Within r²SCAN, interstitial oxygen in tetragonal AlHf9Si4 (space group I4/mcm, #140) is found to have an O binding energy (one added atom) of 5.02 eV, a lattice volume expansion due to a single oxygen interstitial of 7.2 Å^3 and a change in total magnetization of the cell upon insertion of one O atom of 0.00 Bohr magnetons.